Calculated properties

With derived from AMSET without the carriers' screening of phonons (r2SCAN's bands fitted to HSE06's, with spin-orbit coupling), and from the phonons' Boltzmann equation (r2SCAN), we obtain for cubic PaCoSn in F-43m (temperature: 300) a ZT_max (p-type, T = 900 K, κph scaled from 300 K) of 1.10.